First-principles data

When W4MoO12 (P1) is calculated with r2SCAN+U, the electron band mass is 0.81 m_e.
We ran r2SCAN+D3(BJ) on C16H11ClO (P1, #1) (+0.5% biaxial strain in the (001) plane) (remark: doubtful) and found that its electron band mass is 5.73 m_e.
We ran HSE06 on S4V5 (I4/m, #87) and found that its electron band mass is 1.20 m_e.
We ran r2SCAN+rVV10 on Pb2Fe(CN)6 (P-3) and found that its electron band mass is 2.30 m_e.
When C13H13Br3O3 (P-1, #2) is calculated with r2SCAN+rVV10, the electron band mass is 8.40 m_e.
When Na3Gd(BO3)2 (P21/c) is calculated with r2SCAN, the electron band mass is 0.76 m_e.